With r²SCAN, we obtain for NbWMn6 (space group P4/mmm) (remark: the magnetic order is undecided) a magnetic moment per formula unit of 10.0 μB.

With optB86b-vdW+U, we obtain for Gd3CoSn (space group Pm-3m) (remark: another spin order may be lower) a magnetic moment per formula unit of 22.10 μB.

Calculations on Li4MnCo3O8 (space group R-3m) with HSEsol (remark: another spin order may be lower) yield a magnetic moment per formula unit of 2.00 μB.

With PBEsol, we obtain for YMoGa (space group P4/nmm, No. 129) (remark: another spin order may be lower) a magnetic moment per formula unit of 0.54 μB.

Calculations on C15 YbNi2 with r²SCAN yield a magnetic moment per formula unit of 0.6 μB.

Calculations on C14 Laves phase NbFe2 (space group P63/mmc) with r²SCAN yield a magnetic moment per formula unit of 4.44 μB.

With r2SCAN+rVV10, we obtain for LiAgCdSiO4 (space group I-4, No. 82) a magnetic moment per formula unit of 0.00 μB.

With PBE, we obtain for BiCdSe2Br (space group Pnma, No. 62) a magnetic moment per formula unit of 0.00 μB.

With r²SCAN, we obtain for Sr3GeO5 (space group I4cm) a magnetic moment per formula unit of 0.00 μB.

Calculations on CaTh(PO4)2 (space group Pc, No. 7) with r²SCAN yield a magnetic moment per formula unit of 0.00 μB.

With PBEsol, we obtain for Re4Fe2CoNi3 (space group P4mm) (remark: another spin order may be lower) a magnetic moment per formula unit of 5.68 μB.

With rev-vdW-DF2, we obtain for TlSc2AsS2 (space group P-3m1, No. 164) a magnetic moment per formula unit of 0.00 μB.

With r2SCAN+rVV10, we obtain for YbOCl (space group R-3m, No. 166) a magnetic moment per formula unit of 1.00 μB.

With r²SCAN, we obtain for Er2Si2O7 (space group C2/m) (remark: 4f moments left out) a magnetic moment per formula unit of 0.00 μB.

Calculations on LiSbS2 (space group Pmn21) with HSE06 yield a magnetic moment per formula unit of 0.00 μB.

Calculations on Y2Ga7 (space group P-3m1, No. 164) with r²SCAN yield a magnetic moment per formula unit of 0.00 μB.

With r²SCAN, we obtain for Hf4AsN4Te (space group Pmma, No. 51) a magnetic moment per formula unit of 0.00 μB.

With GAM, we obtain for CrMnCu6 (space group P4/mmm, No. 123) (remark: not the ground state) a magnetic moment per formula unit of 8.53 μB.

Calculations on LaLuN2 (space group R-3m, No. 166) with r²SCAN yield a magnetic moment per formula unit of 0.00 μB.

With r2SCAN+U+rVV10, we obtain for TiVCl6 (space group P-31m, No. 162) a magnetic moment per formula unit of 0.00 μB.

Calculations on Cs2In2Fe2O7 (space group P-31m, No. 162) with r²SCAN yield a magnetic moment per formula unit of 0.00 μB.

With r2SCAN+rVV10, we obtain for CsCu2Sc3Te6 (space group C2/m, No. 12) a magnetic moment per formula unit of 0.00 μB.

Calculations on AgBe3AlTe5 (space group P1, No. 1) with r2SCAN+rVV10 yield a magnetic moment per formula unit of 0.00 μB.

With PBEsol, we obtain for CaMnSi (space group P4/nmm, No. 129) (remark: other calculations of this phase find no net moment) a magnetic moment per formula unit of 1.86 μB.